Calculated properties

rhombohedral Hg3MgSTe3 [R3m, rhombohedral] by PET-OMat-S (machine-learned potential) -> conventional cell volume (hexagonal axes) 810.4 Å³, number of atoms in the cell 24